We ran HISS on ZrSi4C2Ge3 (space group Imm2) and found that its calculated band gap is 0.00 eV.